Simulation summary

| Compound | Case | Theory | Remark | Result |
|---|---|---|---|---|
| MgCu2-type HoAl₂ | - | DFT-r2SCAN | - | ρ(300 K) 33.0 μΩ-cm |
| cuprite copper(I) oxide | copper divacancy | DFT-HSE06 | the host may rearrange around v_Cu–v_Cu(-1) | (0/-1) defect level above the top of the valence band 0.21 eV; (0/-1) defect level below the bottom of the conduction band 1.82 eV; (-1/-2) defect level above the top of the valence band 1.02 eV; (-1/-2) defect level below the bottom of the conduction band 1.01 eV |